Simulation summary

Y₂In₄O₉ (yttrium indium oxide) (space group Cm, no. 8) by SevenNet-l3i5 (machine-learned potential) → unit-cell volume (Z = 2) 398.2 Å³, volume per atom 13.27 Å³
TiTa2S2Se4 (space group P3m1) by DFT-LDA → cell volume V 180.9 Å³, number of atoms in the cell 9